[r2SCAN+rVV10] Ca3Y3MgTe8 (R-3m): modulus of rigidity (G) = 27.9 GPa, elastic modulus (E) = 69.6 GPa, lateral contraction ratio ν = 0.25, mass density = 4.98 g/cm3, bulk modulus = 45.8 GPa, universal elastic anisotropy (AU) = 0.99